| crystal | space group | case | functional | remark | result |
|---|---|---|---|---|---|
| trigonal SrMg2S3 | P-3m1 | magnesium vacancy | r2SCAN with HSE06 band edges | further charges may be stable | no. of unpaired electrons for defect charge +4 0.00; no. of unpaired electrons for defect charge +2 0.00; no. of unpaired electrons for defect charge -1 1; no. of unpaired electrons for defect charge -2 0.00 |
| rutile MgF2 | P42/mnm | interstitial Cu | r2SCAN with HSE06 band edges | - | no. of unpaired electrons for defect charge +3 2; no. of unpaired electrons for defect charge +2 1; no. of unpaired electrons for defect charge +1 0.00; no. of unpaired electrons for defect charge 0 1; no. of unpaired electrons for defect charge -1 0.00 |
| tetragonal MgSb2O4 | P4_2/mbc | fluorine substitutional on oxygen, site 8h at 0.13 0.4 0 | r2SCAN with HSE06 band edges | - | no. of unpaired electrons for defect charge +1 0.00; no. of unpaired electrons for defect charge 0 1; no. of unpaired electrons for defect charge -1 0.00 |
| orthorhombic Sr2ZrO4 | Pbam | fluorine substitutional on oxygen, site 4g at 0.21 0.05 0 | r2SCAN with HSE06 band edges | further charges may be stable | no. of unpaired electrons for defect charge +1 0.00; no. of unpaired electrons for defect charge 0 1 |
| orthorhombic SiSeS | Cmmm | iron substitutional on silicon | r2SCAN+rVV10 with HSE06 band edges | further charges may be stable | no. of unpaired electrons for defect charge +1 1; no. of unpaired electrons for defect charge 0 4; no. of unpaired electrons for defect charge -1 5; no. of unpaired electrons for defect charge -2 4 |
| LiNbO2 | P63/mmc | Cl on O's site | r2SCAN with HSE06 band edges | - | no. of unpaired electrons for defect charge +1 0.00; no. of unpaired electrons for defect charge 0 1 |
| monoclinic tin(IV) sulfite | P2_1/c | interstitial copper atom | r2SCAN with HSE06 band edges | - | no. of unpaired electrons for defect charge +2 1; no. of unpaired electrons for defect charge +1 0.00; no. of unpaired electrons for defect charge 0 1; no. of unpaired electrons for defect charge -1 0.00 |
| orthorhombic tungsten trioxide | Pbcn | niobium substitutional on tungsten | r2SCAN with HSE06 band edges | - | no. of unpaired electrons for defect charge +2 1; no. of unpaired electrons for defect charge +1 0.00; no. of unpaired electrons for defect charge -1 0.00 |
| monoclinic YAl7N8 | Cm | nitrogen vacancy, site 2a at 0.7 0 0.01 | r2SCAN with HSE06 band edges | further charges may be stable | no. of unpaired electrons for defect charge +3 0.00; no. of unpaired electrons for defect charge +2 1; no. of unpaired electrons for defect charge +1 0.00; no. of unpaired electrons for defect charge 0 1; no. of unpaired electrons for defect charge -1 0.00 |
| tetragonal SrMg3SiN4 | I4_1/a | silicon vacancy | r2SCAN with HSE06 band edges | - | no. of unpaired electrons for defect charge -2 2; no. of unpaired electrons for defect charge -3 1; no. of unpaired electrons for defect charge -4 0.00 |
| AgMg2InS4 | I-42m | In vacancy | r2SCAN with HSE06 band edges | further charges may be stable | no. of unpaired electrons for defect charge +3 0.00; no. of unpaired electrons for defect charge +1 0.00; no. of unpaired electrons for defect charge 0 1; no. of unpaired electrons for defect charge -1 0.00; no. of unpaired electrons for defect charge -2 1; no. of unpaired electrons for defect charge -3 0.00 |
| Zn2GeSiN4 | P21 | Li on Zn's site, site 2a at 0.08 0 0.37 | r2SCAN with HSE06 band edges | further charges may be stable | no. of unpaired electrons for defect charge 0 1; no. of unpaired electrons for defect charge -1 0.00 |
| KGeO(PO4) | Pna21 | interstitial K | r2SCAN with HSE06 band edges | further charges may be stable | no. of unpaired electrons for defect charge +1 0.00; no. of unpaired electrons for defect charge 0 1 |
| trigonal BaMg2Sb2 | P-3m1 | antimony vacancy | r2SCAN+rVV10 with HSE06 band edges | further charges may be stable | no. of unpaired electrons for defect charge +2 1; no. of unpaired electrons for defect charge +1 0.00 |
| orthorhombic yttrium cobaltite | Pnma | nitrogen substitutional on oxygen, site 8d at 0.2 0.55 0.69 | r2SCAN with HSE06 band edges | - | no. of unpaired electrons for defect charge +1 0.00; no. of unpaired electrons for defect charge 0 1; no. of unpaired electrons for defect charge -1 0.00 |
| defect chalcopyrite zinc gallium telluride | - | zinc vacancy | r2SCAN+rVV10 with HSE06 band edges | - | no. of unpaired electrons for defect charge 0 2; no. of unpaired electrons for defect charge -1 1; no. of unpaired electrons for defect charge -2 0.00 |